Simulation summary

Task: estimate the revPBE result for cubic YbB6 [#221].
Answer: net magnetic moment μ 0.00 Bohr magnetons per atom

Task: estimate the r²SCAN+rVV10 result for triclinic La5C2I9 [#2].
Answer: hole effective mass at 8° from the c axis 1.6 m_0 and hole effective mass at 3° from the b axis 5.5 m_0

Task: estimate the r2SCAN meta-GGA result for La2RhPdAu [P21/m].
Answer: partial DOS of La 5d states at EF per eV and La atom 0.89, partial DOS of La 4f states at EF per eV and La atom 0.085, partial DOS of Rh 4d states at EF per eV and Rh atom 0.34, partial DOS of Pd 4d states at EF per eV and Pd atom 0.19 and partial DOS of Au 5d states at EF per eV and Au atom 0.061

Q: What does r2SCAN meta-GGA give for orthorhombic Ag5SbS4Cl2 [#38]?
A: The hole effective mass along the b axis is 1.6 m_0, the a-axis hole mass mh,a is 2.2 m_0 and the c-axis hole effective mass is 3.0 m_0.

Task: estimate the r2SCAN meta-GGA result for orthorhombic SrFe2OS2 [#59].
Answer: average Sr vibrational frequency ωav 117 1/cm, average Fe vibrational frequency ωav 188 1/cm, average O vibrational frequency ωav 396 1/cm and average S vibrational frequency ωav 239 1/cm

Q: What does r2SCAN meta-GGA give for orthorhombic La7GdO12 [#24] (T = 300 K)?
A: The a-axis lattice thermal conductivity of a single 100 nm grain is 3.4 W/(m K), the κL along b in a single 100 nm grain is 3.3 W/(m K) and the grain-interior phonon thermal conductivity parallel to c at 100 nm grain size is 3.2 W/(m K).

Q: What does r2SCAN meta-GGA give for tetragonal LaPdPtGa2 [#129]?
A: The partial DOS of La 5d states at EF per eV and La atom is 0.84, the partial DOS of La 4f states at EF per eV and La atom is 0.096, the partial DOS of Pd 4d states at EF per eV and Pd atom is 0.29, the partial DOS of Pt 5d states at EF per eV and Pt atom is 0.23, the partial DOS of Ga 4s states at EF per eV and Ga atom is 0.062 and the partial DOS of Ga 4p states at EF per eV and Ga atom is 0.61.

Q: What does r2SCAN meta-GGA give for cubic Cu4InGe [#216]?
A: The optical reflectivity R at 450 nm is 71 %, the optical reflectivity R at 550 nm is 67 %, the optical reflectivity R at 633 nm is 73 % and the optical reflectivity R at 650 nm is 73 %.

Q: What does PET-OMat-S (machine-learned potential) give for K3MgZnBiO6 [C2]?
A: The lowest zone-center optical phonon frequency (negative if imaginary) is 97.39 1/cm.

Q: What does HSE06 hybrid DFT give for rhombohedral YAsO3 [#160]?
A: The calculated electronic band gap is 5.55 eV.

Q: What does DFT (PBEsol) give for Heusler FeCo2Ge [#225]?
A: The elastic stiffness c44 is 122.8 GPa, the largest on-site spin moment is 2.792 μB, the Poisson's ratio νH in the Hill approximation is 0.348, the polycrystalline longitudinal elastic wave velocity vl is 5.769 km s⁻¹, the shear sound speed (polycrystalline) is 2.784 km s⁻¹ and the elastic-constant Debye temperature TD is 415.6 K.

Q: What does r²SCAN+rVV10 give for Zr3SeCl7 [P3m1]?
A: The VB1–VB2 splitting in the spin channel of the VBM is 0.00 eV.

Q: What does r2SCAN meta-GGA give for tetragonal Hf2CN [#123]?
A: The real part of the dielectric constant at a wavelength of 633 nm is -4.1 and the absorptive part ε2 of the complex permittivity for 633 nm light is 3.9.

Q: What does r2SCAN meta-GGA give for Hf4CN2 [C2/m]?
A: The optical reflectivity R at 450 nm is 37 %, the optical reflectivity R at 550 nm is 46 %, the optical reflectivity R at 633 nm is 47 % and the optical reflectivity R at 650 nm is 48 %.

Q: What does DFT-LDA give for the (110) surface of Mg2Hf2Ti [I4/mmm] (8.5 Å film)?
A: The vacuum work function is 3.28 eV.

Task: estimate the r²SCAN+rVV10 result for cubic Fr2AgAmI6 [#225].
Answer: mean atoms-in-molecules (AIM) charge on Fr 0.86 e, mean atoms-in-molecules (AIM) charge on Ag 0.44 e, mean atoms-in-molecules (AIM) charge on Am 1.60 e and mean atoms-in-molecules (AIM) charge on I -0.62 e

Q: What does r2SCAN meta-GGA give for orthorhombic NaLiGe4O9 [#29]?
A: The mean atoms-in-molecules (AIM) charge on Na is 0.90 e, the mean atoms-in-molecules (AIM) charge on Li is 0.90 e, the mean atoms-in-molecules (AIM) charge on Ge is 2.52 e and the mean atoms-in-molecules (AIM) charge on O is -1.32 e.

Task: estimate the HSE06 hybrid DFT result for Bi_Ga in rhombohedral ZnInGaO4 [#160] (remark: further charges may be stable).
Answer: emission linewidth at 300 K for electron capture by the +1 charge state 0.60 eV

Q: What does r2SCAN meta-GGA give for tetragonal Mg3ZrAg4 [#123]?
A: The ρλ along the worst axis is 16.0 ×10⁻¹⁶ Ω m² and the current spin polarisation P is -8 %.

Task: estimate the r2SCAN meta-GGA result for monoclinic HfZrPtS3Se3 [#8].
Answer: me* 0.86 m_0

Task: estimate the r²SCAN+rVV10 result for MgGa2TeSe3 [P1].
Answer: G-modulus 20.0 GPa, Young's modulus E 51.1 GPa, Poisson's coefficient ν 0.28, mass per unit volume 4.67 g cm⁻³, bulk modulus −V(∂P/∂V) 37.6 GPa and universal anisotropic index 1.4

Task: estimate the r2SCAN meta-GGA result for CoNi2Be3 [P-3m1].
Answer: net magnetic moment μ 0.00 Bohr magnetons per atom

Q: What does r²SCAN+SOC give for PMCA Cu2ZnSnS4 (remark: The undoped crystal's own electrons and holes change the coefficient by 10 μV/K or more up to 10¹⁸ per cm³ at 300 K, up to 10²⁰ at 600 K and up to 10²⁰ at 900 K, and the second set's often at heavier doping and lower temperature too. Those values, of which some even have their sign reversed, hang on the gap, and on giving electrons and holes the same relaxation time. r2SCAN usually makes a gap too narrow. HSE06 gives these bands a gap of 0.98 eV)?
A: The intrinsic a-axis conductivity normalised by the relaxation time τ at 300 K is 0.046 ×10¹⁸ per Ω m s, the intrinsic a-axis conductivity normalised by the relaxation time τ at 600 K is 0.83 ×10¹⁸ per Ω m s, the intrinsic a-axis conductivity normalised by the relaxation time τ at 900 K is 2.9 ×10¹⁸ per Ω m s, the σcc/τ at zero doping and T = 300 K is 0.040 ×10¹⁸ per Ω m s, the σcc/τ at zero doping and T = 600 K is 0.75 ×10¹⁸ per Ω m s and the σcc/τ at zero doping and T = 900 K is 2.6 ×10¹⁸ per Ω m s.

Q: What does r²SCAN+rVV10 with HSE06 band edges give for a Sm-for-Ag substitution in tetragonal AgMg₂InTe₄ [I4̄2m, tetragonal] (optimal growth conditions for forming the defect) (remark: further charges may be stable)?
A: The ΔEf(q = +2) with the Fermi energy at the VBM is 0.07 eV, the ΔEf(q = +1) with the Fermi energy at the VBM is 1.52 eV and the ΔEf(q = 0) with the Fermi energy at the VBM is 3.40 eV.